Computed values

crystal	space group	theory	result
Ti3MoN2	Imma	MACE-MPA-0 (machine-learned potential)	cell volume (Z = 4) 294.0 Å³
Gd2MnFeC4	Pm	r2SCAN	unit-cell volume (8 atoms) 102.6 Å³
orthorhombic TlGeSe3	Aea2, no. 41	r2SCAN	cell volume 1253 Å³; number of formula units Z 8
Ga4O4TeSe	Cmmm	PBEsol	volume of the unit cell (20 atoms) 280.9 Å³
alpha-cristobalite germania	P4_12_12, no. 92	LDA	unit cell volume 163.1 Å³; number of formula units Z 4; volume per atom 13.60 Å³
monoclinic Ca2NiN2	C2/m, no. 12	PBEsol	volume of the unit cell 293.6 Å³; number of atoms in the cell 20
rhombohedral Cs2GeCl3I3	R3m, no. 160	PBE	cell volume (hexagonal axes, 27 atoms) 1117 Å³; volume per atom 41.36 Å³
orthorhombic ordered Ba1.5Ca0.5Ge	Ibam, no. 72	r²SCAN+rVV10	cell volume V 886.1 Å³; number of atoms in the cell 24; volume per atom 36.92 Å³
triclinic PtPdSe4	P-1, no. 2	rev-vdW-DF2	cell volume V (Z = 1) 124.0 Å³; volume per atom 20.66 Å³
rhombohedral Sn3S4Se2	R3, no. 146	r²SCAN+D3(BJ)	cell volume V (hexagonal axes) 651.3 Å³; number of formula units Z 3
MgCd3O4	Pm	WC	conventional cell volume 243.5 Å³; number of atoms in the cell 16
orthorhombic dimolybdenum carbide	-	PBE	unit cell volume 149.8 Å³; number of formula units Z 4; volume per atom 12.48 Å³
orthorhombic NbGa	Cmcm, no. 63	r2SCAN	unit cell volume 131.8 Å³; number of atoms in the cell 8
wurtzite zinc telluride	-	SevenNet-0+D3(BJ) (machine-learned potential)	cell volume (4 atoms) 113.0 Å³; volume per atom 28.24 Å³
Pt4SeS3	Pm-3m	BEEF-vdW	volume of the conventional unit cell 136.9 Å³; number of formula units Z 1; volume per atom 17.12 Å³
cubic MgHf	Pm-3m, no. 221	r2SCAN	unit-cell volume 42.06 Å³; number of formula units Z 1; volume per atom 21.03 Å³